Computed values

PdV3Sb3 [P2_1/c]; r2SCAN+rVV10; unit cell volume 1067 Å³; number of formula units Z 8
CuSrC [I4/mmm]; r²SCAN; unit cell volume 239.2 Å³; number of formula units Z 4
NaTeF5 [Pbcm]; r2SCAN+rVV10; unit cell volume (28 atoms) 394.8 Å³
O3-NaVS2 [R-3m]; r2SCAN+rVV10; unit cell volume (hexagonal axes) 214.0 Å³; number of formula units Z 3
CoFe [P-3m1]; MACE-MPA-0 (machine-learned potential); unit cell volume (Z = 2) 47.21 Å³; volume per atom 11.80 Å³
ordered Mg0.75Cd0.25F2 [Pm-3m]; GGA-PBE; unit cell volume (12 atoms) 135.3 Å³
PdNa2F6 [P-3m1]; vdW-DF2; unit cell volume 118.1 Å³; number of formula units Z 1
L12 Ir3V; GGA-PBEsol; unit cell volume 54.62 Å³; number of atoms in the cell 4
OsTiTe [F-43m]; GGA-PBEsol; unit cell volume (Z = 4) 227.3 Å³
AlB3N4 [Imm2]; PET-OMat-S+D3(BJ) (machine-learned potential); unit cell volume 169.9 Å³; number of atoms in the cell 16; volume per atom 10.62 Å³
Sn2BeN2 [P2_1]; r2SCAN+rVV10; unit cell volume (20 atoms) 323.6 Å³; volume per atom 16.18 Å³
MgSrBr4 [P2/m]; r2SCAN+rVV10; unit cell volume (6 atoms) 188.7 Å³
L21 InAu2Ce; GGA-PBEsol; unit cell volume 343.2 Å³; number of formula units Z 4; volume per atom 21.45 Å³
TiB3N4 [Pm]; GGA-PBEsol; unit cell volume 61.34 Å³; number of atoms in the cell 8
Sn7Ti8CuF48 [I4/mmm]; PBE0; unit cell volume (128 atoms) 2424 Å³
ZnPtTi4 [P4/mmm]; vdW-DF3-opt2; unit cell volume (6 atoms) 94.63 Å³
Nb4Mn3O13 [Cm]; PBE+U; unit cell volume (40 atoms) 611.6 Å³; volume per atom 15.29 Å³
K3CrO4 [I-42m]; r2SCAN+U; unit cell volume (16 atoms) 290.9 Å³
Cd4La3CaSi4 [C2/m]; MACE-MPA-0 (machine-learned potential); unit cell volume 594.2 Å³; number of atoms in the cell 24
Be2SiO2NF [P21/m]; r²SCAN; unit cell volume (14 atoms) 126.1 Å³; volume per atom 9.010 Å³
Li2PdO2 [Immm]; r²SCAN; unit cell volume 103.0 Å³; number of atoms in the cell 10; volume per atom 10.30 Å³
Al3Co3WTi2 [Amm2]; r²SCAN; unit cell volume 245.7 Å³; number of atoms in the cell 18
Pd2Nb [I4/mmm]; PET-OMAD-S (machine-learned potential); unit cell volume (6 atoms) 93.36 Å³
CdLiCsSe2 [I-4m2]; SOGGA; unit cell volume 271.2 Å³; number of atoms in the cell 10